* As₂CuO₄ (P4/ncc): SevenNet-0 (machine-learned potential) (remark: not the ground state) cell volume V (28 atoms) 393.9 Å³, volume per atom 14.07 Å³
* FeNi6Ga (P4/mmm): DFT-r2SCAN cell volume V (8 atoms) 87.76 Å³, volume per atom 10.97 Å³
* W₂CsAs₂ (I4/mmm): DFT-r2SCAN cell volume V 244.6 Å³, number of atoms in the cell 10
* Hf₆TeSe₃ (Amm2): HSE06+D3(BJ) volume of the conventional unit cell (20 atoms) 413.9 Å³
* Sr16Sc7TiW8O48 (P-1): r²SCAN+U cell volume 1034 Å³, number of formula units Z 1, volume per atom 12.92 Å³
* AlReZr₂ (F-43m): DFT-r2SCAN unit-cell volume 286.2 Å³, number of formula units Z 4
* Cr₂Be₃Ce₃O₁₂ (Ia-3d): r²SCAN+U volume of the unit cell 1688 Å³, number of atoms in the cell 160
* Co₂YLa (Amm2): DFT-r2SCAN volume of the unit cell 176.9 Å³, number of formula units Z 2
* AlGa₃N₃As (P3m1): DFT-r2SCAN conventional cell volume (8 atoms) 108.3 Å³, volume per atom 13.54 Å³
* CoTi (Pnma): DFT-r2SCAN unit cell volume (Z = 4) 103.9 Å³
* Ni₄Fe₃Mn (I4/mmm): DFT-PBE unit cell volume (Z = 2) 183.7 Å³
* InTiPd₂ (Fm-3m): DFT-r2SCAN unit cell volume 262.2 Å³, number of atoms in the cell 16
* Al₄PAs₂Sb (R3m): DFT-r2SCAN unit cell volume (hexagonal axes) 571.2 Å³, number of atoms in the cell 24, volume per atom 23.80 Å³
* RhLiGeO₄ (Imma): DFT-HSE06 volume of the unit cell (Z = 4) 287.8 Å³
* Ge₄TeSe₃ (R3m): MS2 cell volume (hexagonal axes) 556.9 Å³, number of formula units Z 3
* lithium hydroxide (P4/nmm): PBE0 unit-cell volume (6 atoms) 56.58 Å³
* Cu₂SrO₃ (I4₁/amd): DFT-r2SCAN unit cell volume (24 atoms) 321.4 Å³, volume per atom 13.39 Å³
* InBO₂ (P4₁): DFT-r2SCAN unit cell volume 487.0 Å³, number of atoms in the cell 32
* Ni₃Hg₂O₈ (C2/m): r²SCAN+U unit cell volume 289.4 Å³, number of formula units Z 2
* Cu₂KTe₂ (I4/mmm): r²SCAN+rVV10 unit-cell volume (10 atoms) 251.0 Å³
* ZrHfCSi (P4/mmm): DFT-r2SCAN volume of the unit cell (4 atoms) 64.28 Å³
* HfTeSe4 (C2/m): rev-vdW-DF2 unit cell volume 317.5 Å³, number of atoms in the cell 12
* ZrK₂P₂ (Ibam): DFT-PBE volume of the conventional unit cell (Z = 4) 652.6 Å³, volume per atom 32.63 Å³
* HfOs2B (Pnma): DFT-r2SCAN unit cell volume 213.1 Å³, number of formula units Z 4